1. La-Sr-O glass (cation ratio La:Sr = 73:27): r²SCAN (remark: a learned potential made the glass) zero-frequency dielectric constant 22.451